Computed values

| compound | space group | theory | absorption of a small sphere in water (400 to 700 nm) [μm²/μm³] | absorption of a small sphere in water (700 to 1350 nm) [μm²/μm³] |
|---|---|---|---|---|
| YScRuSi2 | I-4m2 | DFT-r2SCAN | 13 | 4.6 |
| Au2SnBi | R3m | r2SCAN+rVV10 | 9.8 | 2.5 |
| CaYIn2 | P4/mmm | DFT-r2SCAN | 15 | 5.8 |
| ScAlB4 | Pbam | DFT-r2SCAN | 16 | 5.8 |
| Zr4Co7Ge6 | Im-3m | DFT-r2SCAN | 11 | 3.1 |
| HfMnZn4 | F-43m | DFT-r2SCAN | 16 | 4.5 |
| Ta3Cu3N | Fd-3m | DFT-r2SCAN | 16 | 5.4 |
| Hf2PtAu3 | P4mm | DFT-r2SCAN | 8.8 | 5.4 |
| La3Ni4Cu2 | C2/m | DFT-r2SCAN | 15 | 4.9 |
| ordered ZrSb0.5As0.5 | R3m | DFT-r2SCAN | 14 | 5.0 |
| Pd9Au2Sb | P4/mmm | DFT-r2SCAN | 18 | 3.8 |
| HfIr2Si2 | I4/mmm | DFT-r2SCAN | 17 | 5.4 |